First-principles data

When hafnium tetrafluoride (No. 139) is calculated with r2SCAN+rVV10, the unit cell volume (10 atoms) is 128.7 Å³.

We ran DFT-r2SCAN on HfMnRuIr (F-43m) and found that its unit cell volume is 249.0 Å³, its number of atoms in the cell is 16 and its volume per atom is 15.56 Å³.

When CoCdSe₂ (No. 115) is calculated with DFT (LDA) (remark: not the ground state), the unit cell volume is 86.44 Å³ and the number of atoms in the cell is 4.

We ran r2SCANh on V₂AgO₆ (No. 2) and found that its conventional cell volume is 104.1 Å³ and its number of atoms in the cell is 9.

When cubic cesium lead bromide (No. 221) is calculated with WC, the conventional cell volume is 202.9 Å³ and the number of atoms in the cell is 5.

When Pb3Zn17S17 (P3m1) is calculated with DFT-PBEsol, the volume of the conventional unit cell is 754.1 Å³ and the number of atoms in the cell is 37.

When HfMoN2 (P-6m2) is calculated with PET-OMat-S (machine-learned potential), the volume of the conventional unit cell is 43.71 Å³ and the number of formula units Z is 1.

We ran r2SCAN+rVV10 on Sn₂PbBr₆ (No. 148) and found that its volume of the conventional unit cell (hexagonal axes, 27 atoms) is 958.5 Å³ and its volume per atom is 35.50 Å³.